Simulation summary

compound  space group  functional  result
CsGeI2Br  Cm  HSE06 with spin-orbit coupling  HSE06 single-axis weight of the spin polarisation at the bottom of the conduction band 93 %; HSE06 spin splitting at the conduction band minimum 27 meV; HSE06+SOC band gap 1.05 eV; HSE06 share of the spin texture along one axis near the VBM 60 %; spin splitting at the top of the valence band with the HSE06 hybrid functional 2 meV; HSE06 conduction-band-edge Rashba constant 0.89 eV Å
LiAlTe2  P3m1  HSE06 with spin-orbit coupling  HSE06 single-axis weight of the spin polarisation at the bottom of the conduction band 50 %; HSE06 spin splitting at the conduction band minimum 9 meV; HSE06+SOC band gap 0.77 eV; spin splitting at the top of the valence band with the HSE06 hybrid functional 0.000 meV; HSE06 conduction-band-edge Rashba constant 0.50 eV Å; HSE06 Rashba coefficient α$_R$ at the VBM 0.00 eV Å
Cs2Pb2O3  I213  HSE06 with spin-orbit coupling  HSE06 single-axis weight of the spin polarisation at the bottom of the conduction band 33 %; HSE06 spin splitting at the conduction band minimum 1 meV; HSE06+SOC band gap 1.87 eV; HSE06 share of the spin texture along one axis near the VBM 33 %; spin splitting at the top of the valence band with the HSE06 hybrid functional 0.000 meV; HSE06 conduction-band-edge Rashba constant 0.10 eV Å